Rb₂NaGaI₄ in P2/m by PET-OMat-S (machine-learned potential) => lowest optical-branch frequency at the BZ center (negative for an imaginary mode) 27.04 cm-1
trigonal Te, As_Te defect by HSE06 => (0/-1) CTL above the VBM 0.00 eV
Li₃PmTb₂Se₆ in C2/m by r2SCAN => average volume per atom 23.8 A^3/atom
PbSbO₂Br in Cmcm by r²SCAN+SOC => energy separation of the spin-split valence bands 0.00 meV, VB spin-splitting coefficient α 0.00 eV Å, conduction-band spin splitting 0.00 meV, coefficient α of the linear-in-k spin splitting in the conduction band 0.00 eV Å